First-principles data

We ran PBEsol on Sn4N (Cmce) and found that its unit-cell volume (Z = 4) is 439.5 Å³ and its volume per atom is 21.98 Å³.

We ran LDA on tetragonal Ba4SSe3 (No. 123) and found that its unit-cell volume is 266.6 Å³ and its number of formula units Z is 1.

We ran PBEsol on orthorhombic InBiO4 (No. 65) and found that its unit-cell volume (Z = 2) is 161.1 Å³.

We ran PBEsol on HfTiC (P63/mmc) and found that its unit-cell volume is 170.4 Å³ and its number of formula units Z is 4.